Simulation summary

Q: What does r2SCAN give for delta-MoN (P63mc)?
A: The PDOS(E_F) of molybdenum 4d orbitals per eV per atom of Mo is 0.53 and the PDOS(E_F) of nitrogen 2p orbitals per eV per atom of N is 0.12.

Q: What does r2SCAN+rVV10 give for RbAmPo2 (R-3m)?
A: The PDOS(E_F) of americium 6d orbitals per eV per atom of Am is 0.12, the PDOS(E_F) of americium 5f orbitals per eV per atom of Am is 1.95 and the PDOS(E_F) of polonium 6p orbitals per eV per atom of Po is 0.60.

Q: What does r2SCAN give for Mg3ZrAg4 (P4/mmm)?
A: The PDOS(E_F) of zirconium 4d orbitals per eV per atom of Zr is 1.15 and the PDOS(E_F) of silver 4d orbitals per eV per atom of Ag is 0.042.

Q: What does r2SCAN give for Y2Cu2Si (C2/c)?
A: The PDOS(E_F) of yttrium 4d orbitals per eV per atom of Y is 0.97, the PDOS(E_F) of copper 3d orbitals per eV per atom of Cu is 0.095 and the PDOS(E_F) of silicon 3p orbitals per eV per atom of Si is 0.27.

Task: estimate the r2SCAN result for MgTaCo2 (P4/mmm).
Answer: PDOS(E_F) of tantalum 5d orbitals per eV per atom of Ta 0.29 and PDOS(E_F) of cobalt 3d orbitals per eV per atom of Co 0.35

Task: estimate the r2SCAN result for LaCuAgSn2 (I-4m2).
Answer: PDOS(E_F) of lanthanum 5d orbitals per eV per atom of La 0.47, PDOS(E_F) of lanthanum 4f orbitals per eV per atom of La 0.094, PDOS(E_F) of copper 3d orbitals per eV per atom of Cu 0.079, PDOS(E_F) of silver 4d orbitals per eV per atom of Ag 0.049, PDOS(E_F) of tin 5s orbitals per eV per atom of Sn 0.020 and PDOS(E_F) of tin 5p orbitals per eV per atom of Sn 0.28

Q: What does r2SCAN give for Ti3VC2 (Imma)?
A: The PDOS(E_F) of titanium 3d orbitals per eV per atom of Ti is 0.66, the PDOS(E_F) of vanadium 3d orbitals per eV per atom of V is 0.70 and the PDOS(E_F) of carbon 2p orbitals per eV per atom of C is 0.051.

Q: What does r2SCAN+U give for CuFe2(PO4)3 (C2/c)?
A: The PDOS(E_F) of copper 3d orbitals per eV per atom of Cu is 0.12, the PDOS(E_F) of iron 3d orbitals per eV per atom of Fe is 0.16, the PDOS(E_F) of phosphorus 3p orbitals per eV per atom of P is 0.006 and the PDOS(E_F) of oxygen 2p orbitals per eV per atom of O is 0.34.